Calculated properties

TiMoAl (space group P3m1, no. 156) by EAM (force field) -> cell volume V 52.11 Å³, number of atoms in the cell 3
K₂Hg(NO₃)₄ (space group I4̄2m, no. 121) by r2SCANh -> cell volume V 611.8 Å³, number of formula units Z 2
GeSn4C (space group P3m1) by GGA-PBEsol -> cell volume V (6 atoms) 159.1 Å³, volume per atom 26.52 Å³
orthorhombic As by PBE+D3(BJ) -> cell volume V (8 atoms) 173.9 Å³
FePt₄Co₃ (space group P4̄m2, no. 115) by GGA-PBE -> cell volume V (Z = 1) 108.7 Å³
Ti₁₀Sn₃Sb₃ (space group P6̄2m, no. 189) by r²SCAN -> cell volume V 302.6 Å³, number of atoms in the cell 16
Ti₂Cr₂ZnSi₇ (space group C2/c, no. 15) by r²SCAN -> cell volume V (48 atoms) 631.7 Å³
In₄P₃Sb (space group Amm2, no. 38) by GFN1-xTB (tight binding) -> cell volume V 451.5 Å³, number of atoms in the cell 16
Pd₇In (space group I4/mmm, no. 139) by AM05 -> cell volume V (16 atoms) 240.0 Å³
CaPt₂Ge₂ (space group P4/nmm, no. 129) by GGA-PBEsol -> cell volume V 184.7 Å³, number of atoms in the cell 10, volume per atom 18.47 Å³
InGa₃As₄ (space group P3m1, no. 156) by PET-MAD-S 1.6 (machine-learned potential) -> cell volume V 387.8 Å³, number of formula units Z 2
V₂B₃ (space group Cmcm, no. 63) by HSE -> cell volume V 161.7 Å³, number of formula units Z 4, volume per atom 8.084 Å³